## Ta2PdSe2S4 (C2/m), 300 K
r²SCAN+rVV10 results
κph: 16 W/mK
lattice thermal conductivity without isotope scattering: 17 W/mK
lattice thermal conductivity including grain-boundary scattering (100 nm grains): 8.0 W/mK
thermal diffusivity of the lattice: 8.9 mm²/s
heat capacity at constant volume (Cv): 1.84 MJ/(m³ K)
heat-capacity-weighted relative anharmonic linewidth (% of phonon frequency): 0.92

## perovskite dysprosium orthogallate, 300 K
DFT (r2SCAN) results
lattice thermal conductivity (κl) along [100]: 6.6 W/mK
lattice contribution to the b-axis thermal conductivity: 7.3 W/mK
c-axis lattice thermal conductivity: 7.4 W/mK

## cadmium(II) sulfide (R3m), 300 K
r²SCAN+rVV10 results
lattice thermal conductivity (κl) along [100]: 9.3 W/mK
lattice contribution to the b-axis thermal conductivity: 9.3 W/mK
c-axis lattice thermal conductivity: 9.8 W/mK
observed: CdS (greenockite, P63mc): thermal conductivity 14 W/(m K) (in the basal plane), thermal conductivity 16 W/(m K) (along c)

## Ag2MgSiSe3S (Cm), at 300 K
DFT (r2SCAN) results
lattice thermal conductivity (κl) along [100]: 0.85 W/mK
lattice contribution to the b-axis thermal conductivity: 0.68 W/mK
c-axis lattice thermal conductivity: 0.66 W/mK

## Fe3TeO8 (P2), 600 K
r²SCAN+U results
lattice thermal conductivity (κl) along [100]: 5.4 W/mK
lattice contribution to the b-axis thermal conductivity: 4.4 W/mK
c-axis lattice thermal conductivity: 6.2 W/mK

## copper metagermanate (C2/m), 300 K
r²SCAN+rVV10 results
lattice thermal conductivity (κl) along [100]: 5.4 W/mK
lattice contribution to the b-axis thermal conductivity: 29 W/mK
c-axis lattice thermal conductivity: 4.3 W/mK

## K2NaAlP2 (Ibam), 300 K
r²SCAN+rVV10 results
κph: 3.0 W/mK
lattice thermal conductivity without isotope scattering: 3.0 W/mK
lattice thermal conductivity including grain-boundary scattering (100 nm grains): 2.2 W/mK
thermal diffusivity of the lattice: 2.0 mm²/s
heat capacity at constant volume (Cv): 1.54 MJ/(m³ K)
heat-capacity-weighted relative anharmonic linewidth (% of phonon frequency): 1.7

## strontium sulphite (P2_1/m), 600 K
DFT (r2SCAN) results
κph: 1.4 W/mK
lattice thermal conductivity without isotope scattering: 1.4 W/mK
lattice thermal conductivity including grain-boundary scattering (100 nm grains): 1.3 W/mK
thermal diffusivity of the lattice: 0.52 mm²/s
heat capacity at constant volume (Cv): 2.63 MJ/(m³ K)

## tetragonal BiOCl (P4/nmm), at 600 K
r²SCAN+rVV10 results
κph: 2.0 W/mK
lattice thermal conductivity without isotope scattering: 2.0 W/mK
lattice thermal conductivity including grain-boundary scattering (100 nm grains): 1.7 W/mK
thermal diffusivity of the lattice: 0.91 mm²/s
heat capacity at constant volume (Cv): 2.16 MJ/(m³ K)
heat-capacity-weighted relative anharmonic linewidth (% of phonon frequency): 7.0

## zinc dihydroxide (P2_12_12_1), 300 K
DFT (r2SCAN) results
lattice thermal conductivity (κl) along [100]: 5.5 W/mK
lattice contribution to the b-axis thermal conductivity: 5.9 W/mK
c-axis lattice thermal conductivity: 6.5 W/mK

## YScW2N6 (C2/c), 300 K
DFT (r2SCAN) results
lattice thermal conductivity (κl) along [100]: 8.1 W/mK
lattice contribution to the b-axis thermal conductivity: 5.7 W/mK
c-axis lattice thermal conductivity: 11 W/mK

## vanadium tribromide (P-1), 300 K
r²SCAN+U+rVV10 results
lattice thermal conductivity (κl) along [100]: 3.0 W/mK
lattice contribution to the b-axis thermal conductivity: 2.8 W/mK
c-axis lattice thermal conductivity: 1.2 W/mK

## V2O3 (P-1), at 300 K
r²SCAN+U results
κph: 15 W/mK
lattice thermal conductivity without isotope scattering: 15 W/mK
lattice thermal conductivity including grain-boundary scattering (100 nm grains): 9.4 W/mK
thermal diffusivity of the lattice: 4.9 mm²/s
heat capacity at constant volume (Cv): 2.98 MJ/(m³ K)
heat-capacity-weighted relative anharmonic linewidth (% of phonon frequency): 1.3

## HfZr2Pd4Sb4 (I-42m), 300 K
DFT (r2SCAN) results
lattice thermal conductivity (κl) along [100]: 7.1 W/mK
lattice contribution to the b-axis thermal conductivity: 7.1 W/mK
c-axis lattice thermal conductivity: 7.3 W/mK

## WSb2O6 (P2_1), 300 K
DFT (r2SCAN) results
κph: 2.3 W/mK
lattice thermal conductivity without isotope scattering: 2.3 W/mK
lattice thermal conductivity including grain-boundary scattering (100 nm grains): 1.9 W/mK
thermal diffusivity of the lattice: 1.0 mm²/s
heat capacity at constant volume (Cv): 2.25 MJ/(m³ K)
heat-capacity-weighted relative anharmonic linewidth (% of phonon frequency): 2.5

## BaPdMoO6 (P312), 300 K
DFT (r2SCAN) results
lattice thermal conductivity (κl) along [100]: 3.9 W/mK
lattice contribution to the b-axis thermal conductivity: 3.9 W/mK
c-axis lattice thermal conductivity: 2.3 W/mK

## CuMgO2 (I4_1/amd), 600 K
DFT (r2SCAN) results
κph: 8.2 W/mK
lattice thermal conductivity without isotope scattering: 8.3 W/mK
lattice thermal conductivity including grain-boundary scattering (100 nm grains): 6.1 W/mK
thermal diffusivity of the lattice: 2.1 mm²/s
heat capacity at constant volume (Cv): 3.99 MJ/(m³ K)
heat-capacity-weighted relative anharmonic linewidth (% of phonon frequency): 3.1

## Y3InO6 (Cmc21), at 300 K
DFT (r2SCAN) results
κph: 3.6 W/mK
lattice thermal conductivity without isotope scattering: 3.6 W/mK
lattice thermal conductivity including grain-boundary scattering (100 nm grains): 2.8 W/mK
thermal diffusivity of the lattice: 1.5 mm²/s
heat capacity at constant volume (Cv): 2.43 MJ/(m³ K)
heat-capacity-weighted relative anharmonic linewidth (% of phonon frequency): 2.2

## Fe4O3F5 (Cmcm), 600 K
r²SCAN+U results
lattice thermal conductivity (κl) along [100]: 3.0 W/mK
lattice contribution to the b-axis thermal conductivity: 4.2 W/mK
c-axis lattice thermal conductivity: 3.7 W/mK

## K2Mg3Cl8 (C2/m), 300 K
r²SCAN+rVV10 results
lattice thermal conductivity (κl) along [100]: 1.3 W/mK
lattice contribution to the b-axis thermal conductivity: 1.6 W/mK
c-axis lattice thermal conductivity: 2.0 W/mK

## monoclinic SiAs (C2/m), at 300 K
r²SCAN+rVV10 results
κph: 26 W/mK
lattice thermal conductivity without isotope scattering: 26 W/mK
lattice thermal conductivity including grain-boundary scattering (100 nm grains): 10 W/mK
thermal diffusivity of the lattice: 17 mm²/s
heat capacity at constant volume (Cv): 1.56 MJ/(m³ K)
heat-capacity-weighted relative anharmonic linewidth (% of phonon frequency): 0.36

## GaAl2Sb3 (Cc), 600 K
r²SCAN+rVV10 results
κph: 17 W/mK
lattice thermal conductivity without isotope scattering: 17 W/mK
lattice thermal conductivity including grain-boundary scattering (100 nm grains): 5.3 W/mK
thermal diffusivity of the lattice: 12 mm²/s
heat capacity at constant volume (Cv): 1.40 MJ/(m³ K)
heat-capacity-weighted relative anharmonic linewidth (% of phonon frequency): 1.1

## Zn2GeSiN4 (P2_1), 600 K
DFT (r2SCAN) results
lattice thermal conductivity (κl) along [100]: 18 W/mK
lattice contribution to the b-axis thermal conductivity: 22 W/mK
c-axis lattice thermal conductivity: 19 W/mK

## Ga4SnO7 (Pmn2_1), 600 K
DFT (r2SCAN) results
lattice thermal conductivity (κl) along [100]: 1.7 W/mK
lattice contribution to the b-axis thermal conductivity: 1.8 W/mK
c-axis lattice thermal conductivity: 2.0 W/mK

## Cd2TeSe (I-42d), 300 K
r²SCAN+rVV10 results
κph: 3.8 W/mK
lattice thermal conductivity without isotope scattering: 3.8 W/mK
lattice thermal conductivity including grain-boundary scattering (100 nm grains): 1.8 W/mK
thermal diffusivity of the lattice: 3.0 mm²/s
heat capacity at constant volume (Cv): 1.28 MJ/(m³ K)
heat-capacity-weighted relative anharmonic linewidth (% of phonon frequency): 3.3

## TiTaV2O6 (P1), at 300 K
r²SCAN+U results
lattice thermal conductivity (κl) along [100]: 11 W/mK
lattice contribution to the b-axis thermal conductivity: 12 W/mK
c-axis lattice thermal conductivity: 13 W/mK

## Y2SeS2 (Immm), 300 K
r²SCAN+rVV10 results
κph: 8.5 W/mK
lattice thermal conductivity without isotope scattering: 8.6 W/mK
lattice thermal conductivity including grain-boundary scattering (100 nm grains): 5.2 W/mK
thermal diffusivity of the lattice: 6.0 mm²/s
heat capacity at constant volume (Cv): 1.41 MJ/(m³ K)
heat-capacity-weighted relative anharmonic linewidth (% of phonon frequency): 1.4

## Sr2P2TeO9 (P-1), 600 K
DFT (r2SCAN) results
κph: 0.99 W/mK
lattice thermal conductivity without isotope scattering: 0.99 W/mK
lattice thermal conductivity including grain-boundary scattering (100 nm grains): 0.95 W/mK
thermal diffusivity of the lattice: 0.38 mm²/s
heat capacity at constant volume (Cv): 2.64 MJ/(m³ K)
heat-capacity-weighted relative anharmonic linewidth (% of phonon frequency): 7.9

## magnesium selenide (P6_3/m), 300 K
r²SCAN+rVV10 results
lattice thermal conductivity (κl) along [100]: 2.8 W/mK
lattice contribution to the b-axis thermal conductivity: 2.8 W/mK
c-axis lattice thermal conductivity: 6.8 W/mK

## Gd3MnAlS7 (P6_3), 600 K
DFT (r2SCAN) results
κph: 0.99 W/mK
lattice thermal conductivity without isotope scattering: 1.0 W/mK
lattice thermal conductivity including grain-boundary scattering (100 nm grains): 0.83 W/mK
thermal diffusivity of the lattice: 0.52 mm²/s
heat capacity at constant volume (Cv): 1.91 MJ/(m³ K)
heat-capacity-weighted relative anharmonic linewidth (% of phonon frequency): 5.3

## LaI3 (Cmcm), at 300 K
r²SCAN+rVV10 results
lattice thermal conductivity (κl) along [100]: 2.0 W/mK
lattice contribution to the b-axis thermal conductivity: 0.49 W/mK
c-axis lattice thermal conductivity: 1.6 W/mK

## Cu6TaVS8 (P-4m2), 300 K
DFT (r2SCAN) results
κph: 5.5 W/mK
lattice thermal conductivity without isotope scattering: 5.5 W/mK
lattice thermal conductivity including grain-boundary scattering (100 nm grains): 2.5 W/mK
thermal diffusivity of the lattice: 3.0 mm²/s
heat capacity at constant volume (Cv): 1.84 MJ/(m³ K)
heat-capacity-weighted relative anharmonic linewidth (% of phonon frequency): 2.2